Crystal; Space group; Case; Functional; Mobility of electrons in the photodiode [cm²/(V s)]; Mobility of holes in the photodiode [cm²/(V s)]
Ba3Bi2O6; I4/mmm, #139; -; AMSET (on r²SCAN's bands); 15.8; 78.0
Ag2SnTe4Zn; I-4, #82; wavelength: 840, thickness: 500, diameter: 5, bias: 0, gap: HSE06, bands: semilocal; AMSET (on r²SCAN's bands); 3113.7; 187.7
ordered Mg0.25Cd0.75Se; P-43m, #215; -; AMSET (on HSE06's bands); 265.7; 19.2
SeZn; -; -; AMSET (on r²SCAN's bands); 490.6; 42.1